V8C2N (space group C2/m) by r2SCAN meta-GGA -> reflectivity (450 nm) 56 %, reflectivity (550 nm) 56 %, reflectivity (633 nm) 56 %, reflectivity (650 nm) 57 %
InPdMg4 (space group I4/mcm) by r2SCAN meta-GGA -> reflectivity (450 nm) 71 %, reflectivity (550 nm) 80 %, reflectivity (633 nm) 82 %, reflectivity (650 nm) 83 %
Zn5Ca6Ge (space group Cmmm) by r2SCAN meta-GGA -> reflectivity (450 nm) 55 %, reflectivity (550 nm) 55 %, reflectivity (633 nm) 60 %, reflectivity (650 nm) 61 %
Ga3ZnY (space group C2) by r2SCAN meta-GGA -> reflectivity (450 nm) 59 %, reflectivity (550 nm) 59 %, reflectivity (633 nm) 61 %, reflectivity (650 nm) 61 %
Hf2GeSi (space group P21/m) by r2SCAN meta-GGA -> reflectivity (450 nm) 44 %, reflectivity (550 nm) 49 %, reflectivity (633 nm) 53 %, reflectivity (650 nm) 53 %
AlNiMgLa (space group Amm2) by r2SCAN meta-GGA -> reflectivity (450 nm) 58 %, reflectivity (550 nm) 58 %, reflectivity (633 nm) 57 %, reflectivity (650 nm) 57 %
AlAgBa2 (space group P21/m) by r2SCAN meta-GGA -> reflectivity (450 nm) 42 %, reflectivity (550 nm) 50 %, reflectivity (633 nm) 53 %, reflectivity (650 nm) 53 %
Zn2Pt3Y (space group P63/mmc) by r2SCAN meta-GGA -> reflectivity (450 nm) 44 %, reflectivity (550 nm) 49 %, reflectivity (633 nm) 61 %, reflectivity (650 nm) 62 %
ZrSiTe (space group P4/nmm) by r²SCAN+rVV10 -> reflectivity (450 nm) 42 %, reflectivity (550 nm) 40 %, reflectivity (633 nm) 38 %, reflectivity (650 nm) 37 %
Zn2Ni3Mo (space group P4/mmm) by r2SCAN meta-GGA -> reflectivity (450 nm) 52 %, reflectivity (550 nm) 60 %, reflectivity (633 nm) 63 %, reflectivity (650 nm) 62 %
MnZrGe (space group P4/nmm) by r2SCAN meta-GGA -> reflectivity (450 nm) 46 %, reflectivity (550 nm) 49 %, reflectivity (633 nm) 51 %, reflectivity (650 nm) 52 %
MgZrSb2 (space group P-3m1) by r²SCAN+rVV10 -> reflectivity (450 nm) 37 %, reflectivity (550 nm) 37 %, reflectivity (633 nm) 40 %, reflectivity (650 nm) 42 %